First-principles data

CuAu4Sn in Pmmm by r2SCAN => colour CIELAB (L*) 88, colour CIELAB (a*) 1, colour CIELAB (b*) 5, colour CIELAB (C*) 5